* ScHfZr2 intermetallic (space group R3m): r2SCAN Fermi-level density of states 1.09 per eV per atom
* strontium calcium palladium oxide (Sr7CaPd2O12) (space group R32): r2SCAN mean Bader atomic volume of strontium 16.4 Å³, mean Bader atomic volume of calcium 11.9 Å³, mean Bader atomic volume of palladium 10.8 Å³, mean Bader atomic volume of oxygen 14.2 Å³
* UCrGa2 intermetallic (space group P21/m): HSE06 calculated band gap 0.0 eV
* Cs3Re2NCl10 (space group I4/mmm): HSE06 largest absolute integrated magnetization in any Re atomic sphere 0.85 μB, largest absolute integrated magnetization in any N atomic sphere 0.37 μB
* lithium vanadium telluride (LiVTe2) (space group P63/mmc), +1% biaxial strain in the (0001) plane: MS2 strain energy per atom 1.398 meV/atom, mean in-plane stress (negative in compression) 1.143 GPa
* La4Al3O10 (space group I4/mmm): r2SCAN real part of the dielectric function at 633 nm 3.1, absorptive part ε2 of the complex permittivity for 633 nm light 1.7
* chromium vanadium telluride (Cr2VTe4) (space group C2/m), (001)-oriented surface, Te termination above V: r2SCAN work function Φ 5.1 eV
* barium niobium oxide (Ba5Nb2O10) (space group Cmc21), (010)-oriented surface, O termination above 2 Ba and O, from the bulk band edges: HSE06 surface electron affinity χ 0.2 eV
* Sc4MnAl3 intermetallic (space group Pmmm): r2SCAN plasma frequency 2.90 eV, √⟨v_F²⟩ 3.21 ×10⁵ m/s, ρλ 20.8 ×10⁻¹⁶ Ω m², lowest plasma frequency ωp 1.62 eV, largest principal plasma frequency 3.53 eV, best-axis ρλ 15.1 ×10⁻¹⁶ Ω m²
* trirutile V2WO6: PBEsol+U frequency of the strongest IR mode 551 cm⁻¹, IIR of the strongest band 5591 km/mol, sum of IR intensities 14832 km/mol, highest polar LO phonon frequency 752 cm⁻¹
* tetragonal CdGeAs2(110) on top of tetragonal ZnSnAs2(110): r²SCAN+rVV10 (remark: not checked against measurements) valence-band edge of CdGeAs2 above that of ZnSnAs2 -0.06 eV, conduction-band edge of CdGeAs2 above that of ZnSnAs2 -0.22 eV
* strontium lanthanum telluride (Sr2LaTe3) (space group P-3m1): PBEsol lowest optical phonon frequency at Γ (imaginary shown as negative) 65.75 cm⁻¹
* LaY4Al2 intermetallic (space group R-3m): HSE12s DOS within ~0.2 eV of EF 0.708 states/eV per atom
* cobalt boride (Co3B2) (space group P4/mbm): r2SCAN net spin moment 0.8 μB per atom
* rhodium zirconium silicide (Rh2ZrSi) (space group Cmcm): r2SCAN (remark: metallic, and in good metals electrons carry most of the heat) electronic thermal conductivity at room temperature from the Wiedemann–Franz law (PBEsol) 19 W/(m·K), bulk-to-shear modulus ratio 2.81, P-wave velocity VP 5.94 km s⁻¹, transverse elastic wave velocity vt 2.92 km s⁻¹, Debye-averaged speed of sound 3.28 km s⁻¹, Debye temperature TD 393 K, minimum phonon thermal conductivity 1.1 W/(m·K)
* HfTiRh (space group I4mm): r2SCAN magnitude of e²qQ/h at the Ti site 7.24 MHz, highest-frequency Ti NQR line 1.55 MHz, electric field gradient Vzz at Rh -1.32 ×10²¹ V/m², asymmetry parameter η of the Rh EFG tensor 0.00
* FeNb2S4 (space group P-3m1): r²SCAN+rVV10 minimum Fe–S interatomic distance 2.45 Å, minimum Nb–S interatomic distance 2.46 Å
* SnGe7 (space group P-43m): r2SCAN formation energy from the elements 0.0 eV/atom
* rubidium magnesium neptunium sulfide (Rb2MgNp2S6) (space group C2/m): r²SCAN+rVV10 cell volume per atom 29 A^3/atom
* Y2Mg17 intermetallic (space group R-3m): r2SCAN Fermi-level density of states 0.39 per eV per atom
* calcium yttrium gallium telluride (Ca2YGaTe5) (space group Cmc21): r²SCAN with spin–orbit coupling valence-band spin-splitting energy 0.00 meV, valence-band linear Rashba/Dresselhaus spin-splitting coefficient 0.09 eV Å, spin splitting of the conduction band 16 meV, conduction-band spin-splitting coefficient α 0.79 eV Å
* rocksalt niobium carbide, (100)-oriented surface: r2SCAN work function Φ 3.6 eV; vs experiment: NbC (Fm-3m): work function 3.8 eV
* Lu2PBi (space group P4/nmm): SOGGA11 DOS within ~0.2 eV of EF 0.141 states/eV per atom
* titanium zinc telluride (Ti6ZnTe2) (space group P-62m): r2SCAN Fermi-level density of states 0.46 per eV per atom